Mg<sub>16</sub>AuZn<sub>12</sub> (space group Cm, No. 8) | r2SCAN | distance to the convex hull 46 meV atom⁻¹ | cohesive energy per atom 1.79 eV per atom | density of states at the Fermi level 0.31 per eV per atom | unenhanced Sommerfeld coefficient γ 21.2 mJ/(mol K²) | density 4.37 g/cc | ΔE<sub>f</sub> with SOC -0.118 eV per atom
Ni7PtAs2 (space group I4/mmm) | r2SCAN | distance to the convex hull 66 meV atom⁻¹ | cohesive energy per atom 4.52 eV per atom | density of states at the Fermi level 0.75 per eV per atom | unenhanced Sommerfeld coefficient γ 17.6 mJ/(mol K²) | density 9.95 g/cc | ΔE<sub>f</sub> with SOC -0.124 eV per atom
BiCuTe2 (space group P3m1) | r2SCAN+rVV10, harmonic | upper edge divided by lower edge of the lowest-frequency gap in the r2SCAN phonon spectrum (set to 1 without a gap) 1 | r2SCAN zero-point vibrational energy 17.8 meV atom⁻¹ | r2SCAN phonon entropy S<sub>ph</sub>(298 K) 190.0 J/(mol K); vs measured: BiCuTe2 (phase not stated): standard entropy = 200 J/(mol K) (298 K, EMF)
Mn3GaN (space group Pm-3m) | r2SCAN | distance to the convex hull 0.0 meV atom⁻¹ | cohesive energy per atom 3.87 eV per atom | density of states at the Fermi level 0.52 per eV per atom | unenhanced Sommerfeld coefficient γ 6.15 mJ/(mol K²) | density 6.48 g/cc